DFT results

Ca3ScSe4 (space group Cmmm) / DFT-HSE06 / computed bandgap 0.00 eV